Ga1 Nb6 Pt1 in I4/mmm / DFT-r2SCAN / reflectance at a wavelength of 450 nm: 56 % / reflectance at a wavelength of 550 nm: 59 % / reflectance at a wavelength of 633 nm: 62 % / reflectance at a wavelength of 650 nm: 63 %
Ba1 In4 Rh1 in Cmcm / DFT-r2SCAN / reflectance at a wavelength of 450 nm: 57 % / reflectance at a wavelength of 550 nm: 62 % / reflectance at a wavelength of 633 nm: 66 % / reflectance at a wavelength of 650 nm: 68 %
Ag1 Cu2 Zr2 in P4/mbm / DFT-r2SCAN / reflectance at a wavelength of 450 nm: 52 % / reflectance at a wavelength of 550 nm: 47 % / reflectance at a wavelength of 633 nm: 50 % / reflectance at a wavelength of 650 nm: 51 %
ScZr6In in P4/mmm / DFT-r2SCAN / reflectance at a wavelength of 450 nm: 52 % / reflectance at a wavelength of 550 nm: 58 % / reflectance at a wavelength of 633 nm: 62 % / reflectance at a wavelength of 650 nm: 63 %
YRh4Sn3 in R-3m / DFT-r2SCAN / reflectance at a wavelength of 450 nm: 46 % / reflectance at a wavelength of 550 nm: 44 % / reflectance at a wavelength of 633 nm: 44 % / reflectance at a wavelength of 650 nm: 45 %
CaNiAg in Imma / DFT-r2SCAN / reflectance at a wavelength of 450 nm: 61 % / reflectance at a wavelength of 550 nm: 60 % / reflectance at a wavelength of 633 nm: 57 % / reflectance at a wavelength of 650 nm: 57 %
rock-salt ThC in Fm-3m / DFT-r2SCAN / reflectance at a wavelength of 450 nm: 30 % / reflectance at a wavelength of 550 nm: 41 % / reflectance at a wavelength of 633 nm: 45 % / reflectance at a wavelength of 650 nm: 45 %
Hf2 Nb1 Pd1 in P4/mmm / DFT-r2SCAN / reflectance at a wavelength of 450 nm: 51 % / reflectance at a wavelength of 550 nm: 62 % / reflectance at a wavelength of 633 nm: 61 % / reflectance at a wavelength of 650 nm: 61 %
Ba1 In2 Pd1 Sn1 in I4mm / DFT-r2SCAN / reflectance at a wavelength of 450 nm: 53 % / reflectance at a wavelength of 550 nm: 58 % / reflectance at a wavelength of 633 nm: 57 % / reflectance at a wavelength of 650 nm: 56 %
Co1 Ni1 Ti2 in P4/mmm / DFT-r2SCAN / reflectance at a wavelength of 450 nm: 51 % / reflectance at a wavelength of 550 nm: 42 % / reflectance at a wavelength of 633 nm: 44 % / reflectance at a wavelength of 650 nm: 44 %
Nb1 Zr2 in C2/m / DFT-r2SCAN / reflectance at a wavelength of 450 nm: 52 % / reflectance at a wavelength of 550 nm: 53 % / reflectance at a wavelength of 633 nm: 56 % / reflectance at a wavelength of 650 nm: 58 %
In5 Rh6 Y1 in Cmmm / DFT-r2SCAN / reflectance at a wavelength of 450 nm: 48 % / reflectance at a wavelength of 550 nm: 49 % / reflectance at a wavelength of 633 nm: 49 % / reflectance at a wavelength of 650 nm: 49 %
Bi4 Ca1 In1 in Cmcm / r2SCAN+rVV10 / reflectance at a wavelength of 450 nm: 67 % / reflectance at a wavelength of 550 nm: 76 % / reflectance at a wavelength of 633 nm: 78 % / reflectance at a wavelength of 650 nm: 79 %
Cd1 N1 Ni3 in Pm-3m / DFT-r2SCAN / reflectance at a wavelength of 450 nm: 38 % / reflectance at a wavelength of 550 nm: 35 % / reflectance at a wavelength of 633 nm: 39 % / reflectance at a wavelength of 650 nm: 39 %
In1 Mg2 in Pnma / DFT-r2SCAN / reflectance at a wavelength of 450 nm: 85 % / reflectance at a wavelength of 550 nm: 86 % / reflectance at a wavelength of 633 nm: 86 % / reflectance at a wavelength of 650 nm: 86 %
TiRhPdAl in I-4m2 / DFT-r2SCAN / reflectance at a wavelength of 450 nm: 50 % / reflectance at a wavelength of 550 nm: 51 % / reflectance at a wavelength of 633 nm: 50 % / reflectance at a wavelength of 650 nm: 50 %